When monoclinic F5 Ni1 Zn1 in P21/c is calculated with r2SCAN+U shifted to the HSE06 gap, the refractive index at 589 nm (along c) is 1.60, the refractive index at 589 nm (along b) is 1.89 and the refractive index at 589 nm (perpendicular to the bc plane) is 1.91.
When monoclinic F6 Ga1 Ge1 Tl1 in C2 is calculated with r2SCAN shifted to the HSE06 gap, the refractive index at 589 nm (along b) is 1.61, the refractive index at 589 nm (nearly perpendicular to the ab plane) is 1.63 and the refractive index at 589 nm (at 3° from a) is 1.64.
We ran r2SCAN shifted to the HSE06 gap on trigonal potassium yttrium sulfate in P-3 and found that its refractive index at 589 nm (across c) is 1.56 and its refractive index at 589 nm (along c) is 1.59.
We ran r2SCAN+rVV10 shifted to the HSE06 gap on C17H9F4N in P-1 and found that its refractive index at 589 nm (at 10° from b) is 1.57, its refractive index at 589 nm (at 14° from a) is 1.95 and its refractive index at 589 nm (nearly perpendicular to the ab plane) is 2.21.
When rhombohedral F6 In2 Sn1 Zn1 in R-3 is calculated with r2SCAN shifted to the HSE06 gap, the refractive index at 589 nm (across c) is 2.09 and the refractive index at 589 nm (along c) is 3.11.
When trigonal barium borophosphate in P3221 is calculated with r2SCAN shifted to the HSE06 gap, the refractive index at 589 nm (across c) is 1.66 and the refractive index at 589 nm (along c) is 1.67.
We ran r2SCAN+rVV10 shifted to the HSE06 gap on orthorhombic Cl5 Cs2 Ge1 Li1 in Cmc21 and found that its refractive index at 589 nm (along a) is 1.86, its refractive index at 589 nm (along b) is 1.82 and its refractive index at 589 nm (along c) is 1.81.
When Cs2CaAg2(SCN)6·2H2O in P21/c is calculated with r2SCAN+rVV10 shifted to the HSE06 gap, the refractive index at 589 nm (at 34° from a) is 1.73, the refractive index at 589 nm (at 30° from c) is 1.92 and the refractive index at 589 nm (along b) is 2.01.
We ran r2SCAN+rVV10 shifted to the HSE06 gap on Tl3RhF7 in P1 and found that its refractive index at 589 nm (at 27° from c) is 1.34, its refractive index at 589 nm (at 39° from b) is 1.75 and its refractive index at 589 nm (at 20° from a) is 1.87.
We ran r2SCAN+rVV10 shifted to the HSE06 gap on orthorhombic As2 Ca1 Hg1 Sr1 in Cmc21 and found that its refractive index at 589 nm (along a) is 3.92, its refractive index at 589 nm (along b) is 3.88 and its refractive index at 589 nm (along c) is 3.79.
When rhombohedral F6 Pb1 Ra1 in R-3 is calculated with r2SCAN shifted to the HSE06 gap, the refractive index at 589 nm (across c) is 1.60 and the refractive index at 589 nm (along c) is 1.65.
We ran r2SCAN+rVV10 shifted to the HSE06 gap on monoclinic Hg3 K2 Te2 in C2/m and found that its refractive index at 589 nm (at 32° from a) is 2.97, its refractive index at 589 nm (along b) is 4.08 and its refractive index at 589 nm (at 40° from c) is 4.33.
We ran r2SCAN shifted to the HSE06 gap on Sr10N5BrCl4 in R-3m and found that its refractive index at 589 nm (across c) is 2.16 and its refractive index at 589 nm (along c) is 2.17.
When WMoTe4 in P-6m2 is calculated with r2SCAN+rVV10 shifted to the HSE06 gap, the refractive index at 589 nm (across c) is 5.04 and the refractive index at 589 nm (along c) is 3.94.
We ran r2SCAN+rVV10 shifted to the HSE06 gap on triclinic As1 In3 Se6 in P-1 and found that its refractive index at 589 nm (at 43° from c) is 3.40, its refractive index at 589 nm (at 40° from a) is 3.72 and its refractive index at 589 nm (at 21° from b) is 4.05.
We ran r2SCAN shifted to the HSE06 gap on monoclinic Ho1 O6 Sb1 Sr2 in P21/c and found that its refractive index at 589 nm (nearly perpendicular to the ab plane) is 1.89, its refractive index at 589 nm (along b) is 1.90 and its refractive index at 589 nm (at 4° from a) is 1.90.
We ran r2SCAN+U shifted to the HSE06 gap on monoclinic Mn2 Na2 O6 Zn1 in C2/m and found that its refractive index at 589 nm (perpendicular to the ab plane) is 2.01, its refractive index at 589 nm (along a) is 2.31 and its refractive index at 589 nm (along b) is 2.31.
We ran r2SCAN+rVV10 shifted to the HSE06 gap on triclinic C18H8F16I2N4 in P-1 and found that its refractive index at 589 nm (at 45° from a) is 1.54, its refractive index at 589 nm (at 33° from c) is 1.71 and its refractive index at 589 nm (at 46° from a) is 2.02.
We ran r2SCAN+U+rVV10 shifted to the HSE06 gap on RbSnVCl6 in P312 and found that its refractive index at 589 nm (across c) is 1.15 and its refractive index at 589 nm (along c) is 1.81.
We ran r2SCAN shifted to the HSE06 gap on orthorhombic Be1 Cr1 S3 Tl1 in Cmcm and found that its refractive index at 589 nm (along a) is 3.26, its refractive index at 589 nm (along b) is 3.06 and its refractive index at 589 nm (along c) is 3.28.
We ran r2SCAN+rVV10 shifted to the HSE06 gap on tetragonal Br6 Cs2 K1 Sn1 in I4/m and found that its refractive index at 589 nm (across c) is 1.91 and its refractive index at 589 nm (along c) is 1.87.
We ran r2SCAN shifted to the HSE06 gap on trigonal Cr2 Ho1 K1 O8 in P-3m1 and found that its refractive index at 589 nm (across c) is 1.98 and its refractive index at 589 nm (along c) is 2.01.
We ran r2SCAN+rVV10 shifted to the HSE06 gap on hexagonal Ba1 S1 Se1 Sn1 in P63mc and found that its refractive index at 589 nm (across c) is 3.78 and its refractive index at 589 nm (along c) is 3.12.
We ran r2SCAN shifted to the HSE06 gap on Nb9O21(AsO4) in C2 and found that its refractive index at 589 nm (along b) is 2.22, its refractive index at 589 nm (at 56° from c) is 2.25 and its refractive index at 589 nm (at 11° from a) is 2.25.
We ran r2SCAN shifted to the HSE06 gap on triclinic Fe3 Ga2 Si3 in P-1 and found that its refractive index at 589 nm (at 53° from c) is 3.90, its refractive index at 589 nm (at 29° from a) is 4.20 and its refractive index at 589 nm (at 30° from b) is 4.30.
When RbMgPuTe3 in P21/m is calculated with r2SCAN+rVV10 shifted to the HSE06 gap, the refractive index at 589 nm (at 36° from c) is 2.26, the refractive index at 589 nm (at 53° from a) is 2.51 and the refractive index at 589 nm (along b) is 2.62.
When AgCrTiS4 in P2/m is calculated with r2SCAN shifted to the HSE06 gap, the refractive index at 589 nm (along b) is 3.13, the refractive index at 589 nm (at 18° from c) is 3.27 and the refractive index at 589 nm (at 19° from a) is 4.21.
When trigonal Po1 Se2 Sr3 in P-3m1 is calculated with r2SCAN+rVV10 shifted to the HSE06 gap, the refractive index at 589 nm (across c) is 2.51 and the refractive index at 589 nm (along c) is 2.49.
When triclinic Ca2 Mo3 O8 in P-1 is calculated with r2SCAN+U shifted to the HSE06 gap, the refractive index at 589 nm (at 25° from c) is 2.08, the refractive index at 589 nm (at 7° from a) is 2.28 and the refractive index at 589 nm (at 15° from b) is 2.63.
We ran r2SCAN shifted to the HSE06 gap on trigonal Ba3 Ir1 Lu2 O9 in P-3m1 and found that its refractive index at 589 nm (across c) is 3.17 and its refractive index at 589 nm (along c) is 3.01.
We ran r2SCAN shifted to the HSE06 gap on tetragonal Cs1 Hg1 K1 O2 in I4mm and found that its refractive index at 589 nm (across c) is 1.72 and its refractive index at 589 nm (along c) is 2.09.
We ran r2SCAN+rVV10 shifted to the HSE06 gap on orthorhombic Bi2 Cs8 Te1 in Immm and found that its refractive index at 589 nm (along a) is 3.00, its refractive index at 589 nm (along b) is 3.23 and its refractive index at 589 nm (along c) is 2.98.